{"formula": "Y₃Sc₃NiTe₂(112̄0) surface", "sg": "No. 189", "case": "outermost layer Sc, subsurface 2 Y and, on the other side, outermost layer 2 Sc, subsurface NiTe₂", "xc": "r2SCAN", "surface energy averaged over both terminations [J/m^2]": 0.91, "isotropic part of the mean tensile surface stress [N/m]": 0.7}
{"formula": "Co₂GaB", "sg": "No. 63", "xc": "r2SCAN", "magnetic moment [μB/atom]": 0.6}
{"formula": "Mn₃Pt₄Au", "sg": "No. 47", "xc": "r2SCAN", "net μ_spin (SOC) [μB per formula unit]": 4.50}
{"formula": "La₂RhPd₃Si₄", "sg": "No. 115", "xc": "r2SCAN", "interband ε_2 at 0.5 eV": 66, "interband ε_2 at 0.75 eV": 47, "interband ε_2 at 1 eV": 25, "interband ε_2 at 1.25 eV": 22, "interband ε_2 at 1.5 eV": 17, "interband ε_2 at 2 eV": 14}